{"compound": "Ag3ZrF7", "space_group": "Cm", "method": "LC-ωPBE", "unit cell volume [Å³]": 348.8, "number of formula units Z": 2}
{"compound": "simple cubic phosphorus", "method": "vdW-DF2", "cell volume V (1 atom) [Å³]": 17.12, "volume per atom [Å³]": 17.12}
{"compound": "Cd2SnSiP4", "space_group": "I-4", "method": "r2SCAN meta-GGA", "cell volume V (16 atoms) [Å³]": 373.0}
{"compound": "RuCuP", "space_group": "F-43m", "method": "BLYP", "volume of the conventional unit cell [Å³]": 175.8, "number of formula units Z": 4}
{"compound": "YbPt", "space_group": "Pm-3m", "method": "r2SCAN+rVV10", "unit cell volume [Å³]": 38.01, "number of formula units Z": 1}
{"compound": "Ba2ZrHfO6", "space_group": "P4/mmm", "method": "AM05", "cell volume [Å³]": 144.8, "number of atoms in the cell": 10}
{"compound": "PdSb2", "space_group": "Pa-3", "method": "r2SCAN meta-GGA", "cell volume (12 atoms) [Å³]": 277.8}
{"compound": "Bi2NiHfO6", "space_group": "P21/m", "method": "r2SCAN+U+rVV10", "unit-cell volume (Z = 2) [Å³]": 255.6, "volume per atom [Å³]": 12.78}
{"compound": "SrCoIrGe2", "space_group": "F222", "method": "MACE-MPA-0 (machine-learned potential)", "volume of the conventional unit cell [Å³]": 378.1, "number of formula units Z": 4}
{"compound": "TaVW", "space_group": "I4mm", "method": "r2SCAN meta-GGA", "cell volume V [Å³]": 94.08, "number of formula units Z": 2, "volume per atom [Å³]": 15.68}
{"compound": "CaRh2Al2", "space_group": "P-3m1", "method": "DFT (PBE)", "cell volume V (5 atoms) [Å³]": 99.75}
{"compound": "IrRh3P8", "space_group": "P1", "method": "DFT (PBEsol)", "cell volume [Å³]": 179.5, "number of formula units Z": 1}
{"compound": "Hf4Zr3Sn", "space_group": "Pmm2", "method": "DFT-LDA", "volume of the conventional unit cell (8 atoms) [Å³]": 168.5}
{"compound": "molybdenum", "method": "r2SCAN meta-GGA", "unit-cell volume (2 atoms) [Å³]": 31.27}
{"compound": "Fe3Ru4Ge", "space_group": "Im-3m", "method": "DFT (PBE)", "unit-cell volume (16 atoms) [Å³]": 210.7}
{"compound": "quaternary Heusler MnCoRhSn", "method": "r2SCAN meta-GGA", "unit cell volume (16 atoms) [Å³]": 231.0, "volume per atom [Å³]": 14.44}
{"compound": "InGaSe2Cl2", "space_group": "P21", "method": "HSE06 hybrid DFT", "unit cell volume [Å³]": 372.8, "number of atoms in the cell": 12, "volume per atom [Å³]": 31.07}
{"compound": "Ag3Sn", "space_group": "R-3m", "method": "r2SCAN meta-GGA", "conventional cell volume (hexagonal axes, Z = 3) [Å³]": 225.9}
{"compound": "Hf2Cr2AlC3", "space_group": "P63/mmc", "method": "MACE-MPA-0 (machine-learned potential)", "unit cell volume (16 atoms) [Å³]": 191.2}
{"compound": "KGaSiS4", "space_group": "I-4", "method": "MACE-MPA-0 (machine-learned potential)", "unit-cell volume (14 atoms) [Å³]": 358.9}
{"compound": "Ti3SiO8", "space_group": "R-3", "method": "SevenNet-0 (machine-learned potential)", "cell volume V (hexagonal axes, Z = 3) [Å³]": 327.2}
{"compound": "TaTi2O6", "space_group": "P-31c", "method": "r2SCAN meta-GGA", "unit cell volume [Å³]": 194.6, "number of formula units Z": 2, "volume per atom [Å³]": 10.81}
{"compound": "In3Ga2Sn4", "space_group": "C2/c", "method": "r2SCAN meta-GGA", "cell volume V [Å³]": 953.3, "number of atoms in the cell": 36}
{"compound": "Zr2IrZn", "space_group": "P21/m", "method": "DFT (PBEsol)", "cell volume [Å³]": 146.0, "number of formula units Z": 2}